Computed values

GaLa2Pd4Sb3 (No. 115) / DFT (r2SCAN) / lateral contraction ratio ν: 0.37 / ρ_calc: 8.61 g/cc / inverse volume compressibility: 103 GPa